Simulation summary

According to PET-OMat-S (machine-learned potential), SrPtP6 [C2/m, #12] has a unit cell volume of 358.3 Å³, a number of formula units Z of 2 and a volume per atom of 22.39 Å³.

At the PET-OMat-S (machine-learned potential) level, Mg4MoN4 [P-43m] shows a unit cell volume (9 atoms) of 115.5 Å³ and a volume per atom of 12.84 Å³.

At the LDA level, CaTlI3 [P2_1/m, #11] shows a unit cell volume (10 atoms) of 376.1 Å³.

At the GGA-PBEsol level, Cu2HgSiSSe3 [Cm, #8] shows a cell volume V of 341.5 Å³, a number of formula units Z of 2 and a volume per atom of 21.34 Å³.

According to PET-OMat-S (machine-learned potential), rock-salt lead monotelluride has a unit cell volume of 283.9 Å³ and a number of atoms in the cell of 8.

According to WC, Ni2AuGa [P4/mmm, #123] has a unit-cell volume (4 atoms) of 51.89 Å³ and a volume per atom of 12.97 Å³.

At the PET-OMat-S (machine-learned potential) level, YScMn2CSi2 [Cm, #8] shows a cell volume V (14 atoms) of 209.5 Å³.

According to WC, MgHf2Ti [P4/mmm, #123] has a volume of the conventional unit cell (Z = 1) of 82.13 Å³.

According to r²SCAN, LaB2N3 [Fdd2, #43] has a unit cell volume (48 atoms) of 612.0 Å³ and a volume per atom of 12.75 Å³.

According to GGA-PBE, rhombohedral LaFeO3 [R-3c] has a volume of the conventional unit cell (hexagonal axes, 30 atoms) of 352.9 Å³ and a volume per atom of 11.76 Å³.

At the MACE-MPA-0 (machine-learned potential) level, CrCo5 [Cmmm] shows a conventional cell volume of 130.1 Å³ and a number of formula units Z of 2.

At the PET-MAD-S 1.6 (machine-learned potential) level, AlBAs2 [C2/m, #12] shows a unit cell volume of 290.0 Å³ and a number of formula units Z of 4.

At the GFN1-xTB (tight binding) level, Si8Ge7C [F-43m, #216] shows a unit cell volume (Z = 4) of 1362 Å³ and a volume per atom of 21.29 Å³.

At the PET-OMat-S (machine-learned potential) level, Y2AlSi2 [Immm, #71] shows a unit-cell volume of 204.5 Å³ and a number of atoms in the cell of 10.

According to r²SCAN, Sr2Pd3 [P63/mmc] has a unit cell volume of 235.0 Å³ and a number of formula units Z of 2.

According to r²SCAN, CaMnAlIn2 [P4/mmm, #123] (remark: not the ground state; doubtful) has a unit cell volume of 114.7 Å³ and a number of atoms in the cell of 5.